First-principles data

r²SCAN shifted to the HSE06 gap predicts that rhombohedral Li2ReO3 (space group No. 167) has a real part of the refractive index at 589 nm with the electric field perpendicular to c of 2.71 and a refractive index n in the crystallographic c direction at λ = 589 nm of 3.05.
r²SCAN predicts that tetragonal ScAg2In4 (space group No. 123) has a calculated band-gap energy of 0.00 eV.
HSE predicts that AgMn(PO4)2 (space group C2/m) has an ε_inf of 4.54, a RI of 2.13, a birefringence Δn of 0.339, a below-gap reflectance of 0.130 and an α_el of 17.9 Å³ per formula unit.
r²SCAN with HSE06 band edges gives F_O in rhombohedral Bi6SeO12 (space group No. 148) (18f (0.04, 0.16, 0.89), at equilibrium with the competing phases the host would decompose into) (remark: further charges may be stable) a formation energy at the VBM for charge state +1 of -1.23 eV and a formation energy at the VBM for charge state -1 of 1.32 eV.
r²SCAN+rVV10 with HSE06 band edges predicts that Pnna BiTaO4(010) on P63mc AlN(11-20) has a band offset VBM(BiTaO4) − VBM(AlN) of -1.35 eV and a band offset CBM(BiTaO4) − CBM(AlN) of -2.79 eV.
r²SCAN+SOC predicts that BaSrCuO2Se (space group I4/mmm) (+1.5% biaxial strain in the (001) plane) has a calculated band-gap energy of 0.00 eV.
r²SCAN predicts that orthorhombic Ag2Sc4BiAsSe4 (space group No. 21) has an average distance from Bi to its 4 nearest neighbors of 2.874 Å.
rSCAN predicts that monoclinic Ga4B2N4AsP (space group No. 8) (remark: doubtful: it includes the strain energy of another functional's geometry) has a ΔH_f of -0.45 eV atom⁻¹.